Computed values

With r2SCAN meta-GGA, we obtain for C1 Se1 Te2 Y4 [No. 10] a field gradient Vzz (C) of -0.45 ×10²¹ V/m², a field gradient's asymmetry (C) of 0.05, a field gradient Vzz (Se) of -3.13 ×10²¹ V/m² and a field gradient's asymmetry (Se) of 0.86.
Calculations on Cl6 Hg1 Li1 Pa1 [No. 163] with r²SCAN+rVV10 yield a field gradient Vzz (Cl) of 3.30 ×10²¹ V/m², a field gradient's asymmetry (Cl) of 0.90, a quadrupole coupling size (Cl) of 6.52 MHz and a highest NQR line (Cl) of 3.67 MHz.
Calculations on spinel LiCrGeO<sub>4</sub> [No. 74] with r²SCAN+U yield a field gradient Vzz (Li) of -0.027 ×10²¹ V/m², a field gradient's asymmetry (Li) of 0.31, a quadrupole coupling size (Li) of 0.026 MHz, a highest NQR line (Li) of 0.013 MHz, a field gradient Vzz (Cr) of 2.48 ×10²¹ V/m² and a field gradient's asymmetry (Cr) of 0.63.
Calculations on Hf2 N1 Nb1 Zr1 [No. 123] with r2SCAN meta-GGA yield a field gradient Vzz (Hf) of -27.9 ×10²¹ V/m², a field gradient's asymmetry (Hf) of 0.00, a quadrupole coupling size (Hf) of 2274 MHz, a highest NQR line (Hf) of 487 MHz, a field gradient Vzz (Zr) of -10.3 ×10²¹ V/m² and a field gradient's asymmetry (Zr) of 0.00.
Calculations on Ag1 S4 Y6 [No. 63] with r2SCAN meta-GGA yield a field gradient Vzz (Ag) of -7.71 ×10²¹ V/m² and a field gradient's asymmetry (Ag) of 0.42.
Calculations on Cu2 Nd1 Si2 [No. 139] with r2SCAN meta-GGA yield a field gradient Vzz (Cu) of -1.46 ×10²¹ V/m², a field gradient's asymmetry (Cu) of 0.00, a quadrupole coupling size (Cu) of 7.76 MHz, a highest NQR line (Cu) of 3.88 MHz, a field gradient Vzz (Si) of 1.67 ×10²¹ V/m² and a field gradient's asymmetry (Si) of 0.00.
With r2SCAN meta-GGA, we obtain for Nb6 Ni1 Ru1 [No. 139] a field gradient Vzz (Ni) of -3.58 ×10²¹ V/m², a field gradient's asymmetry (Ni) of 0.00, a quadrupole coupling size (Ni) of 14.0 MHz, a highest NQR line (Ni) of 7.00 MHz, a field gradient Vzz (Ru) of -12.2 ×10²¹ V/m² and a field gradient's asymmetry (Ru) of 0.00.
With r2SCAN meta-GGA, we obtain for Ag3 Ba2 Ga5 [No. 115] a field gradient Vzz (Ba) of -4.37 ×10²¹ V/m², a field gradient's asymmetry (Ba) of 0.39, a quadrupole coupling size (Ba) of 25.0 MHz and a highest NQR line (Ba) of 12.8 MHz.
With r2SCAN meta-GGA, we obtain for Co8 Nb1 Zr3 [No. 160] a field gradient Vzz (Nb) of -0.02 ×10²¹ V/m².
With r2SCAN meta-GGA, we obtain for Mo1 Nb12 Sn3 [No. 47] a field gradient Vzz (Mo) of -2.57 ×10²¹ V/m², a field gradient's asymmetry (Mo) of 0.26, a quadrupole coupling size (Mo) of 1.37 MHz and a highest NQR line (Mo) of 0.404 MHz.
With r2SCAN meta-GGA, we obtain for Zn2Si2AsP3 [C2] a field gradient Vzz (As) of -13.9 ×10²¹ V/m², a field gradient's asymmetry (As) of 0.81, a quadrupole coupling size (As) of 105 MHz and a highest NQR line (As) of 57.8 MHz.
Calculations on Pd8 Ti2 Zn1 [No. 12] with r2SCAN meta-GGA yield a field gradient Vzz (Ti) of -0.91 ×10²¹ V/m², a field gradient's asymmetry (Ti) of 0.28, a quadrupole coupling size (Ti) of 5.44 MHz, a highest NQR line (Ti) of 1.16 MHz, a field gradient Vzz (Zn) of -2.61 ×10²¹ V/m² and a field gradient's asymmetry (Zn) of 0.16.
Calculations on Ir8 Mg1 Sc3 [No. 156] with r2SCAN meta-GGA yield a field gradient Vzz (Mg) of -0.25 ×10²¹ V/m², a field gradient's asymmetry (Mg) of 0.00, a quadrupole coupling size (Mg) of 1.21 MHz and a highest NQR line (Mg) of 0.363 MHz.
With r2SCAN meta-GGA, we obtain for Ag1 La4 Sn8 [No. 25] a field gradient Vzz (Ag) of 0.85 ×10²¹ V/m² and a field gradient's asymmetry (Ag) of 0.08.
Calculations on Au2 Sr1 Zn6 [No. 123] with r2SCAN meta-GGA yield a field gradient Vzz (Sr) of 4.28 ×10²¹ V/m², a field gradient's asymmetry (Sr) of 0.00, a quadrupole coupling size (Sr) of 31.6 MHz and a highest NQR line (Sr) of 5.26 MHz.
Calculations on Ba1 Ca1 Zn1 [No. 107] with r2SCAN meta-GGA yield a field gradient Vzz (Ba) of -6.60 ×10²¹ V/m², a field gradient's asymmetry (Ba) of 0.00, a quadrupole coupling size (Ba) of 37.6 MHz and a highest NQR line (Ba) of 18.8 MHz.
With r2SCAN meta-GGA, we obtain for ScNbCo2Sb2 [Pmn21] a field gradient Vzz (Sc) of 0.84 ×10²¹ V/m², a field gradient's asymmetry (Sc) of 0.20, a quadrupole coupling size (Sc) of 4.45 MHz, a highest NQR line (Sc) of 0.951 MHz, a field gradient Vzz (Nb) of -1.14 ×10²¹ V/m² and a field gradient's asymmetry (Nb) of 0.49.
With r²SCAN+rVV10, we obtain for B3 H11 Li1 N1 [No. 9] a field gradient Vzz (Li) of -0.191 ×10²¹ V/m², a field gradient's asymmetry (Li) of 0.51, a quadrupole coupling size (Li) of 0.184 MHz, a highest NQR line (Li) of 0.096 MHz, a field gradient Vzz (N) of -7.38 ×10²¹ V/m² and a field gradient's asymmetry (N) of 0.06.
Calculations on Al2 O12 Pb1 Se4 [No. 1] with r2SCAN meta-GGA yield a field gradient Vzz (Pb) of 14.2 ×10²¹ V/m² and a field gradient's asymmetry (Pb) of 0.22.
Calculations on Cl5 Ga1 In1 Li1 [No. 15] with r²SCAN+rVV10 yield a field gradient Vzz (Li) of -0.23 ×10²¹ V/m², a field gradient's asymmetry (Li) of 0.14, a quadrupole coupling size (Li) of 0.225 MHz, a highest NQR line (Li) of 0.113 MHz, a field gradient Vzz (In) of -9.13 ×10²¹ V/m² and a field gradient's asymmetry (In) of 0.28.
With r2SCAN meta-GGA, we obtain for Zr4TiAg [P4/mmm] a field gradient Vzz (Ti) of 1.95 ×10²¹ V/m², a field gradient's asymmetry (Ti) of 0.00, a quadrupole coupling size (Ti) of 11.6 MHz, a highest NQR line (Ti) of 2.49 MHz, a field gradient Vzz (Ag) of -6.15 ×10²¹ V/m² and a field gradient's asymmetry (Ag) of 0.00.
Calculations on B2 Na2 O6 Ti1 [No. 12] with r2SCAN meta-GGA yield a field gradient Vzz (Na) of 0.43 ×10²¹ V/m², a field gradient's asymmetry (Na) of 0.48, a quadrupole coupling size (Na) of 1.08 MHz, a highest NQR line (Na) of 0.558 MHz, a field gradient Vzz (Ti) of -2.21 ×10²¹ V/m² and a field gradient's asymmetry (Ti) of 0.03.
Calculations on Ge3 Pt4 Sr2 Y1 [No. 115] with r2SCAN meta-GGA yield a field gradient Vzz (Sr) of 3.18 ×10²¹ V/m², a field gradient's asymmetry (Sr) of 0.04, a quadrupole coupling size (Sr) of 23.4 MHz, a highest NQR line (Sr) of 3.91 MHz, a field gradient Vzz (Y) of 6.34 ×10²¹ V/m² and a field gradient's asymmetry (Y) of 0.00.
With r2SCAN meta-GGA, we obtain for Sb1 Tm1 Zr1 [No. 139] a field gradient Vzz (Zr) of -2.78 ×10²¹ V/m², a field gradient's asymmetry (Zr) of 0.50, a quadrupole coupling size (Zr) of 11.8 MHz, a highest NQR line (Zr) of 3.39 MHz, a field gradient Vzz (Sb) of 1.78 ×10²¹ V/m² and a field gradient's asymmetry (Sb) of 0.00.
With r2SCAN meta-GGA, we obtain for Au1 Rh2 V2 [No. 127] a field gradient Vzz (V) of 4.68 ×10²¹ V/m², a field gradient's asymmetry (V) of 0.43, a quadrupole coupling size (V) of 5.89 MHz, a highest NQR line (V) of 1.24 MHz, a field gradient Vzz (Rh) of -1.40 ×10²¹ V/m² and a field gradient's asymmetry (Rh) of 0.62.
With r²SCAN+rVV10, we obtain for Ce2 Rb3 S6 Th1 [No. 12] a field gradient Vzz (Th) of 10.7 ×10²¹ V/m², a field gradient's asymmetry (Th) of 0.03, a quadrupole coupling size (Th) of 804 MHz and a highest NQR line (Th) of 241 MHz.
Calculations on Ce1 Rb3 Se8 Y3 [No. 166] with r²SCAN+rVV10 yield a field gradient Vzz (Rb) of -4.91 ×10²¹ V/m², a field gradient's asymmetry (Rb) of 0.46, a quadrupole coupling size (Rb) of 15.9 MHz, a highest NQR line (Rb) of 8.20 MHz, a field gradient Vzz (Ce) of 5.45 ×10²¹ V/m² and a field gradient's asymmetry (Ce) of 0.00.
Calculations on Mg4P2O [I4/mmm] with r2SCAN meta-GGA yield a field gradient Vzz (P) of -0.93 ×10²¹ V/m², a field gradient's asymmetry (P) of 0.00, a field gradient Vzz (O) of 1.18 ×10²¹ V/m², a field gradient's asymmetry (O) of 0.00, a quadrupole coupling size (O) of 0.732 MHz and a highest NQR line (O) of 0.220 MHz.
With r2SCAN meta-GGA, we obtain for Ce2 Ge4 Ir1 Pd1 [No. 38] a field gradient Vzz (Pd) of -2.86 ×10²¹ V/m², a quadrupole coupling size (Pd) of 45.6 MHz and a highest NQR line (Pd) of 13.7 MHz.
Calculations on C<sub>8</sub>H<sub>14</sub>CaCl<sub>2</sub>N<sub>6</sub>O<sub>4</sub> [No. 2] with r²SCAN+rVV10 yield a field gradient Vzz (Ca) of 1.58 ×10²¹ V/m², a field gradient's asymmetry (Ca) of 0.29, a quadrupole coupling size (Ca) of 1.56 MHz and a highest NQR line (Ca) of 0.331 MHz.
Calculations on Cl8 Na2 Pb3 [No. 12] with r²SCAN+rVV10 yield a field gradient Vzz (Na) of 0.48 ×10²¹ V/m², a field gradient's asymmetry (Na) of 0.61, a quadrupole coupling size (Na) of 1.21 MHz and a highest NQR line (Na) of 0.641 MHz.
Calculations on Mn3 Ni1 O8 Zn2 [No. 12] with r²SCAN+U yield a field gradient Vzz (Zn) of -1.96 ×10²¹ V/m², a field gradient's asymmetry (Zn) of 0.11, a quadrupole coupling size (Zn) of 5.79 MHz, a highest NQR line (Zn) of 1.73 MHz, a field gradient Vzz (Ni) of -2.30 ×10²¹ V/m² and a field gradient's asymmetry (Ni) of 0.34.